hybrid DFT (HSE06) gives Rb₃(SeO₄)₂ [C2] a size of the largest magnetic moment inside any oxygen atomic sphere of 0.39 μ_B.
DFT (r2SCAN) predicts that Ni3RhPt4 [I4/mmm] has a spectral reflectance R(λ) at 450 nm of 68 %, a spectral reflectance R(λ) at 550 nm of 71 %, a spectral reflectance R(λ) at 633 nm of 74 % and a spectral reflectance R(λ) at 650 nm of 74 %.
BLYP gives Ga₄BPAs₄ [Imm2] (+1% biaxial strain in the (100) plane) a calculated electronic band gap of 0.00 eV.
CCSD(T) embedded in RPA+ gives Al hopping between interstitial positions in β-silicon nitride (triply positive) (remark: this method missed its lab check) an energy barrier to migration along [0 0 1] of 0.24 eV.
DFT (r2SCAN) gives neutral V_O (next to 4 Eu) in pyrochlore europium stannate (44-atom cell) a near-Fermi-level density of states (DOS, window half-width ≈ 0.4 eV) of 0.267 states/eV per atom, a spin polarisation of the electronic states near the Fermi level of 100 %, a cell spin magnetic moment of 50 μ_B and a maximum local spin moment of 6.230 μ_B.
DFT (r2SCAN) predicts that Sc₃CoGa₅ [P6̄2m] has a real part of the dielectric function at 633 nm of 7.2 and an imaginary dielectric function ε2(633 nm) of 29.
DFT-PBEsol gives Ir₅Ni [P4/mmm] (-1% biaxial strain in the (110) plane) a lowest q = 0 optical phonon frequency ν_opt (minus sign if imaginary) of 82.23 1/cm.
DFT (r2SCAN) gives La₂Pd₈B [Amm2] a mean net atomic charge of La from Bader analysis of 1.66 e, a mean net atomic charge of Pd from Bader analysis of -0.44 e and a mean net atomic charge of B from Bader analysis of 0.17 e.
PBEsol on HSE06 bands gives p-type conduction in orthorhombic magnesium silicon nitride a drift mobility μd at T = 300 K of 24 cm² V⁻¹ s⁻¹, a density-of-states-weighted mobility at 300 K of 120 cm² V⁻¹ s⁻¹, a diffusion constant at 300 K of 0.62 cm²/s, a carrier momentum relaxation time τm at T = 300 K of 23 fs, a relative contribution of the acoustic branches to electrical resistivity (nearest 5%) of 25 and a 300 K effective mass for conductivity calculations of 1.7 m0.
DFT (r2SCAN) predicts that BaLaAlTiO₆ [F4̄3m] has an incompressibility of 193 GPa.
DFT (r2SCAN) gives NaCa₂Se [R3̄m] a magnetic moment per atom of 0.03 μ_B/atom.
r2SCAN+rVV10 gives a (101̄1) slab of Ba₃Sr₃As₂P₄ [P6̄2m] (outermost layer half a layer of Sr, subsurface Ba) an average surface energy of 0.80 J/m², an ESS − EV (filled surface states) of 0.43 eV and an average of the principal surface stresses (mean of both faces, tension positive) of 0.3 N/m.